1. SrCaRu2O6 in Pmc21: r²SCAN unit-cell volume 235.2 Å³, number of formula units Z 2
2. Ta2RhTe6 in C2/m: rVV10 unit cell volume 498.2 Å³, number of atoms in the cell 18
3. Zn2BeSe3 in Cmc2_1: r²SCAN+rVV10 cell volume V (24 atoms) 491.5 Å³
4. cubic CdF2: r²SCANh volume of the conventional unit cell (Z = 4) 155.4 Å³
5. Mn3AgAl4 in Pmmm: PET-OMat-S (machine-learned potential) conventional cell volume 111.1 Å³, number of formula units Z 1
6. InSnBi2 in P4/mmm: r²SCAN+rVV10 unit cell volume (Z = 1) 114.4 Å³, volume per atom 28.60 Å³
7. GeSi2 in Imm2: r²SCAN unit-cell volume (Z = 4) 250.7 Å³
8. kesterite-type Cu2HgSnSe4: PBEsol unit-cell volume 388.2 Å³, number of atoms in the cell 16, volume per atom 24.26 Å³
9. Ag3Cu3Sn2 in P-6m2: PBEsol unit cell volume (8 atoms) 129.1 Å³
10. L21 FeCo2Ge: mBEEF unit cell volume (Z = 4) 183.4 Å³
11. CaAuZn in Pnma: r²SCAN unit-cell volume (12 atoms) 252.8 Å³
12. TiPtSiGe in Pmn2_1: PBE volume of the conventional unit cell (Z = 2) 130.3 Å³
13. LaIr2In6Ga3 in P6/mmm: PBEsol conventional cell volume (Z = 1) 254.2 Å³, volume per atom 21.18 Å³
14. KClO4 in Pnma: BLYP cell volume 410.9 Å³, number of formula units Z 4
15. triclinic Mg2B2O5: r²SCAN unit cell volume 170.6 Å³, number of atoms in the cell 18
16. TlBiSe2 in R3m: PET-OMat-S (machine-learned potential) unit-cell volume (hexagonal axes) 373.7 Å³, number of formula units Z 3, volume per atom 31.14 Å³